Calculated properties

formula & space group & case & experiment & theory & remark & result \\
\hline
Sc3 Se1 Te2 & C2/m, monoclinic & - & - & r²SCAN & - & density 5.46 g/cm³; energy above competing phases 63 meV/atom; cohesive energy 4.64 eV/atom; states at Fermi level 0.40 per eV per atom \\
Ni–Co–Ta metallic glass (55 at.% Ni, 34 at.% Co and 11 at.% Ta) & - & - & - & r²SCAN & a learned potential made the glass; some cells are partly ordered & density 10.4 g/cm³ \\
α-TiCl3 & R-3 & - & density 2.66 g/cm³ (α, 293 K, pycnometry), a = 6.122, c = 17.5 Å (α, X-ray diffraction) & r2SCAN+rVV10 & - & density 2.854 g/cm³; mean distance to the nearest neighbour 2.412 Å; lattice constant a 5.969 Å; lattice constant c 17.45 Å; mean distance from the Ti site to its 6 nearest neighbours 2.412 Å \\
Ga3 La5 & P4/ncc, tetragonal & - & - & r²SCAN & - & density 6.24 g/cm³ \\
Na2 O4 Se1 & Fddd, orthorhombic & - & Na2 O4 Se1 (orthorhombic, Fddd): density 3.213 g/cm³ & r2SCAN+rVV10 & - & density 3.36 g/cm³; energy above competing phases 7 meV/atom; cohesive energy 3.84 eV/atom \\
amorphous W64N36 & - & - & - & r²SCAN & a learned potential made the glass & density 15.548 g/cm³; mean coordination 9.147; mean bond length 2.615 Å; formation energy 0.042 eV/atom \\
F1 H1 La2 S1 Se1 & P-6m2, hexagonal & periodic 2/2 multilayer & - & r²SCAN & - & density 5.729 g/cm³; mean distance to the nearest neighbour 2.629 Å; lattice constant a 4.155 Å; lattice constant c 15.85 Å; mean distance from Se to its 12 nearest neighbours 3.156 Å; mean distance from S to its 12 nearest neighbours 3.068 Å \\
Pt3Au7 & C2/m & - & - & r²SCAN & - & density 19.44 g/cm³; energy above competing phases 39 meV/atom; cohesive energy 4.03 eV/atom; states at Fermi level 0.41 per eV per atom \\
a-SrSiAlO$_x$ (Sr:Si:Al = 50:30:20) & - & - & - & a learned potential & - & density 3.638 g/cm³; number density 65.709 atoms/nm³; mean coordination of the cations 5.444 \\
Bi2 Cr1 S4 & Pnma, orthorhombic & - & - & r2SCAN+rVV10 & - & density 6.24 g/cm³; energy above competing phases 56 meV/atom; cohesive energy 3.62 eV/atom; states at Fermi level 0.09 per eV per atom \\
TiTaNbO4N2 & P-1 & - & - & r²SCAN & - & density 7.36 g/cm³; energy above competing phases 30 meV/atom; cohesive energy 6.91 eV/atom \\
Ca8 Co1 Mn15 Sb16 & Cm, monoclinic & - & - & r2SCAN+rVV10 & - & density 5.09 g/cm³; energy above competing phases 25 meV/atom; cohesive energy 3.58 eV/atom \\
Ba1 Cu4 O4 & P4/nbm, tetragonal & - & - & r²SCAN & - & density 5.68 g/cm³; energy above competing phases 66 meV/atom; cohesive energy 4.33 eV/atom; states at Fermi level 0.41 per eV per atom \\
Ga2 Sn1 Y5 & I4/mcm, tetragonal & - & - & r²SCAN & - & density 5.46 g/cm³ \\
Se1 Si2 & Pmmn, orthorhombic & - & - & rev-vdW-DF2 & - & density 3.41 g/cm³; energy above competing phases 135 meV/atom \\
a-Ge–Te (17 at.% Ge and 83 at.% Te) & - & - & - & r2SCAN+rVV10 & a learned potential made the glass & density 5.494 g/cm³; Young's modulus 18.993 GPa; mean coordination 2.500; mean bond length 2.744 Å; formation energy 0.092 eV/atom \\
Te3 Ti2 & R-3m, rhombohedral & - & - & r2SCAN+rVV10 & - & density 6.039 g/cm³; mean distance to the nearest neighbour 2.776 Å; lattice constant a 3.879 Å; lattice constant c 30.29 Å; mean distance from the Ti site to its 6 nearest neighbours 2.821 Å \\
Nb3SbS6 & P-1 & - & - & r2SCAN+rVV10 & - & density 4.72 g/cm³; energy above competing phases 8 meV/atom; cohesive energy 5.28 eV/atom; states at Fermi level 0.31 per eV per atom \\
Hf6 N12 Sc5 & P-3m1, trigonal & - & - & r²SCAN & - & density 9.01 g/cm³; energy above competing phases 84 meV/atom; cohesive energy 7.02 eV/atom; states at Fermi level 0.14 per eV per atom \\
ordered ZnTe$_{0.5}$Se$_{0.5}$ & P-4m2, tetragonal & - & - & r²SCAN & - & density 5.47 g/cm³; energy above competing phases 25 meV/atom; cohesive energy 2.62 eV/atom \\
Ba3 O9 W2 & R-3c, rhombohedral & - & - & r²SCAN & - & density 7.36 g/cm³; energy above competing phases 0 meV/atom; cohesive energy 6.32 eV/atom \\
AuNdO2 & R-3m & - & - & PBEsol & - & density 10.59 g/cm³; mean distance to the nearest neighbour 2.401 Å; lattice constant a 3.626 Å; lattice constant c 15.42 Å; mean distance from the Au site to its 6 nearest neighbours 2.596 Å \\
Ca5 Cu1 & Pmma, orthorhombic & - & - & r²SCAN & - & density 2.02 g/cm³ \\
B3 C3 Y1 & Pm-3n, cubic & - & - & r²SCAN & - & density 4.72 g/cm³; energy above competing phases 313 meV/atom; cohesive energy 6.62 eV/atom \\